{"formula": "NbCoNi4", "sg": "F-43m", "xc": "PBEsol", "cell volume V (24 atoms) [Å³]": 276.0}
{"formula": "wurtzite CdSe", "sg": "P63mc", "xc": "r2SCAN", "cell volume [Å³]": 115.7, "number of atoms in the cell": 4, "volume per atom [Å³]": 28.93}
{"formula": "tetragonal WO3", "sg": "P4/ncc", "xc": "PBEsol", "cell volume (16 atoms) [Å³]": 216.5, "volume per atom [Å³]": 13.53}
{"formula": "Sr2SbVO6", "sg": "Pm", "xc": "PET-OMat-S (machine-learned potential)", "unit cell volume (Z = 1) [Å³]": 161.8}